DFT results

Q: What does r2SCAN give for Na5CuAs2 [P6_3/mmc, hexagonal]?
A: The electron density of states mass is 0.21 m_e, the effective density of conduction states at 300 K is 2.4e+18 per cm³, the distance to the next conduction band is 0.94 eV, the hole mass is 1.7 m_e, the hole density of states mass is 3.1 m_e and the effective density of valence states at 300 K is 1.3e+20 per cm³.

Q: What does r2SCAN give for PON [I2_12_12_1, orthorhombic]?
A: The shear modulus is 59.7 GPa, the Young's modulus is 133 GPa, the Poisson ratio is 0.12, the density is 2.71 g/cm³, the hydrostatic bulk modulus is 53.2 GPa and the universal anisotropy index is 0.79.
When PON (cristobalite-type, I-42d) is measured, the bulk modulus is 80 GPa (298 K, rough Birch-Murnaghan fit to all P-V data, including above the 12-20 GPa transition, synchrotron X-ray diffraction compression).

Q: What does r²SCAN+rVV10 shifted to the HSE06 gap give for RbInOSe [Pmc21]?
A: The refractive index at 589 nm (along a) is 2.23, the refractive index at 589 nm (along b) is 2.03 and the refractive index at 589 nm (along c) is 1.96.

Q: What does r²SCAN + spin-orbit coupling give for electron carriers in Ba2SmNbO6 [Fm-3m, cubic]?
A: The Seebeck coefficient at 600 K (doping 1e+18 per cm³) is -732 μV/K, the Seebeck coefficient at 600 K (doping 1e+19 per cm³) is -534 μV/K, the Seebeck coefficient at 600 K (doping 1e+20 per cm³) is -335 μV/K and the Seebeck coefficient at 600 K (doping 1e+21 per cm³) is -141 μV/K.